First-principles data

* CaSr2S3 in #164, at a temperature of 600 K: r²SCAN+rVV10 median mean free path of heat carriers 17 nm, κ-weighted median phonon speed 2.7 km s⁻¹, median heat-carrier lifetime 5.9 ps
* Fe2SrGe2 in #12: r²SCAN DOS at E_F 0.38 per eV per atom
* ZnY8As3Te4 in #166: r²SCAN+rVV10 imaginary part of the interband dielectric function at 0.5 eV 44, imaginary part of the interband dielectric function at 0.75 eV 30, imaginary part of the interband dielectric function at 1 eV 17, imaginary part of the interband dielectric function at 1.25 eV 9.3, imaginary part of the interband dielectric function at 1.5 eV 5.6, imaginary part of the interband dielectric function at 2 eV 4.5
* Co3FeTi2 in #166: r²SCAN real part of the dielectric function at 633 nm -4.8, absorptive part ε_2 of the complex permittivity for 633 nm light 29
* TaCuAg2S4 in #31, at a temperature of 300 K: r²SCAN a-axis lattice thermal conductivity 0.63 W/mK, lattice thermal conductivity along the b axis 0.41 W/mK, c-axis lattice thermal conductivity 0.62 W/mK
* PtV5 in #65: MACE-MPA-0 (machine-learned potential) wavenumber of the lowest-lying optical phonon at the Brillouin zone centre (negative if imaginary) 136.4 cm-1
* LaSiBO5 (10-10) surface in #144, O termination above O, LaSi (out of LaSiO) and O, from the bulk band edges: r²SCAN surface ionization energy 7.44 eV
* BiTl3Cl6 in #84, holes: r²SCAN + SOC 900 K Seebeck coefficient when doped to 1e+18 carriers per cubic centimeter 707 μV/K, 900 K Seebeck coefficient when doped to 1e+19 carriers per cubic centimeter 509 μV/K, 900 K Seebeck coefficient when doped to 1e+20 carriers per cubic centimeter 312 μV/K, 900 K Seebeck coefficient when doped to 1e+21 carriers per cubic centimeter 125 μV/K
* AuBiBaTe3 in #11: r²SCAN+rVV10 energy above hull (E_hull) 49 meV per atom, cohesion energy 3.47 eV atom⁻¹, calculated density 7.57 g cm⁻³, ΔH_f (incl. SOC) -0.741 eV atom⁻¹
* InAu6Y2 in #12: r²SCAN cell volume per atom 20.4 Å3/atom
* KSnCl3 in R3c: r²SCAN+rVV10 energy above hull (E_hull) 26 meV per atom, cohesion energy 3.31 eV atom⁻¹, calculated density 2.87 g cm⁻³, ΔH_f (incl. SOC) -1.638 eV atom⁻¹
* Ga2NiCl8 in #15, at a temperature of 300 K: r²SCAN+U+rVV10 a-axis lattice thermal conductivity 1.0 W/mK, lattice thermal conductivity along the b axis 0.54 W/mK, c-axis lattice thermal conductivity 1.8 W/mK
* CsYP2Se7 in C2: r²SCAN+rVV10 conduction-band effective mass 0.53 m0
* Pd3CeBa4O12 in #12: r²SCAN conduction-band effective mass 10.00 m0
* IrRuBaGe2 in #119: r²SCAN imaginary part of the interband dielectric function at 3 eV 11, imaginary part of the interband dielectric function at 5 eV 5.6
* MgNi2Si in Pnma: r²SCAN average Bader charge of Mg 1.62 e, average Bader charge of Ni -0.74 e, average Bader charge of Si -0.15 e